Simulation summary

formula & space group & method & remark & result \\
\hline
Ni2Ti3Cu3Al2 & Pm & EAM (force field) & - & volume of the conventional unit cell 143.7 Å³; number of formula units Z 1 \\
YPd₄ & P4/m & r²SCAN & - & volume of the conventional unit cell (Z = 4) 334.8 Å³ \\
NaBiF₄ (sodium bismuth fluoride) & P-6 & r²SCAN & - & volume of the conventional unit cell 235.8 Å³; number of formula units Z 3 \\
PtTa₂S₂Se₄ & P3m1 & rev-vdW-DF2 & - & volume of the conventional unit cell (9 atoms) 194.7 Å³; volume per atom 21.63 Å³ \\
WMoC & P2₁/c & PET-MAD-S 1.6 (machine-learned potential) & - & volume of the conventional unit cell 149.3 Å³; number of formula units Z 4 \\
Mg(OH)F & Pmn21 & r²SCAN & - & volume of the conventional unit cell (8 atoms) 69.76 Å³ \\
BaBi₂O₆ & P-31m & r2SCAN+rVV10 & - & volume of the conventional unit cell (Z = 1) 155.3 Å³ \\
Al₃InN₂PAs & P1 & HSE & - & volume of the conventional unit cell (Z = 1) 129.3 Å³; volume per atom 16.16 Å³ \\
helvine (Be₃Mn₄Si₃O₁₂S) & - & PBE+D3 & D3 may have made this false & volume of the conventional unit cell 559.8 Å³; number of formula units Z 2; volume per atom 12.17 Å³ \\
Cu₂Si₂O₅ & Cmcm & r²SCAN & - & volume of the conventional unit cell (Z = 4) 566.3 Å³ \\
monoclinic magnesium tungstate & - & GGA-PBE & - & volume of the conventional unit cell (12 atoms) 135.6 Å³ \\
MoPt₂ & C2/m & GGA-PBEsol & - & volume of the conventional unit cell (6 atoms) 88.98 Å³; volume per atom 14.83 Å³ \\
BaB₆ (barium hexaboride) & Pm-3m & r²SCAN & - & volume of the conventional unit cell (Z = 1) 77.74 Å³ \\
WHfMoO₆ & P312 & r²SCAN & - & volume of the conventional unit cell 102.9 Å³; number of atoms in the cell 9 \\
Cu₂NiV₃(PO₄)₆ & P1 & r2SCAN+U & - & volume of the conventional unit cell (Z = 1) 424.1 Å³; volume per atom 11.78 Å³ \\
monoclinic germanium phosphide & - & PBE0 & it relaxed far from the starting structure & volume of the conventional unit cell (24 atoms) 587.5 Å³ \\